Simulation summary

Crystal, Symmetry, System, Functional, Result
triclinic C13H13N3O2S, #2, -, r2SCAN+rVV10, volume 9.6 Å³/atom
orthorhombic Mg2OS, #59, -, "r2SCAN with the gap of HSE06, with independent particles", highest principal long-wave refractive index 2.06; energy of the single oscillator that stands for its dispersion 8.3 eV
tetragonal K2BaNb2O7, #139, -, r²SCAN, gap slope with pressure 9.0 meV/GPa; calculated gap slope with log volume -0.89 eV; calculated least direct gap slope with log volume -0.77 eV; hydrostatic bulk modulus 98.7 GPa
hexagonal Ti2GeN, #194, -, r²SCAN, states at the Fermi level per eV per atom of its element (Ti 3d) 0.81; states at the Fermi level per eV per atom of its element (Ge 4s) 0.031; states at the Fermi level per eV per atom of its element (Ge 4p) 0.21; states at the Fermi level per eV per atom of its element (N 2p) 0.063
BaCaIr2Si2, P4mm, -, r2SCAN+rVV10, nearest neighbours (Ir–Si) 2.39 Å; nearest neighbours (Ca–Si) 3.08 Å; nearest neighbours (Ba–Si) 3.34 Å
trigonal BaPdPt2Si2, #164, -, r²SCAN, plasma frequency 5.63 eV; rms Fermi velocity 7.15 ×10⁵ m/s; resistivity times mean free path 13.0 ×10⁻¹⁶ Ω m²; lowest plasma frequency 1.62 eV; highest plasma frequency 6.80 eV; resistivity times mean free path along best axis 9.23 ×10⁻¹⁶ Ω m²
rhombohedral Zn2GaSbO6, #146, -, r²SCAN, calculated least direct gap 2.25 eV; calculated band gap with spin-orbit coupling 2.24 eV
triclinic K4CePu3O12, #2, -, r²SCAN, net spin moment (with spin-orbit coupling) 1.89 μB per formula unit
orthorhombic La3ReO8, #63, hole transport, r2SCAN + SOC, Seebeck coefficient at 900 K (doping 1e+18 per cm³) 834 μV/K; Seebeck coefficient at 900 K (doping 1e+19 per cm³) 636 μV/K; Seebeck coefficient at 900 K (doping 1e+20 per cm³) 437 μV/K; Seebeck coefficient at 900 K (doping 1e+21 per cm³) 238 μV/K
monoclinic TlPm(SeO3)2, #15, -, r²SCAN, electron density of states mass 2.1 m_e; effective density of conduction states at 300 K 7.5e+19 per cm³; distance to the next conduction band 0.21 eV; hole mass 2.5 m_e; hole density of states mass 6.2 m_e; effective density of valence states at 300 K 3.9e+20 per cm³
orthorhombic NaCuPO4, #19, -, r2SCAN and HSE06, elastic constant (C11) 131 GPa; elastic constant (C12) 27.2 GPa; elastic constant (C13) 41.3 GPa; elastic constant (C22) 51.9 GPa; elastic constant (C23) 24.0 GPa; elastic constant (C33) 146 GPa
monoclinic Tl2CrZr2Se6, #12, -, r2SCAN+rVV10, energy above hull 26 meV/atom; cohesive energy 4.44 eV/atom; density 6.30 g/cm³; formation energy with spin-orbit coupling -1.085 eV/atom
LaScPd2Sn2, P-3m1, -, r²SCAN, calculated band gap with spin-orbit coupling 0.00 eV
Ba6PtTi5O18, P3m1, at 600 K, r²SCAN, frequency below which heat is carried (50%) 57 cm-1; frequency below which heat is carried (90%) 209 cm-1
cubic Ba4GeSb4, #218, -, r2SCAN+rVV10, volume 39.5 Å³/atom
MgZnNa4Si2Se8, Amm2, at 1 GPa, SCAN+rVV10, calculated smallest direct gap 1.608 eV